DFT (r2SCAN) run on Ga1 Ir2 La1 Si1 [#107] finished: magnitude of the Ga quadrupole coupling constant = 5.36 MHz, position of the highest-frequency peak in the gallium NQR spectrum = 2.68 MHz, electric field gradient (EFG) Vzz at silicon nuclei = 2.00 ×10²¹ V/m², asymmetry parameter of the electric field gradient at Si = 0.00
DFT (r2SCAN) run on Ge2 Pd1 Pt1 [#26] finished: ωp = 4.64 eV, √⟨v_F²⟩ = 7.19 ×10⁵ m/s, bulk resistivity × electron mean free path = 17.3 ×10⁻¹⁶ Ω m², ħω_p,min = 4.08 eV, highest plasma frequency ωp in any direction = 4.93 eV, figure of merit ρλ along the optimal transport axis = 15.2 ×10⁻¹⁶ Ω m²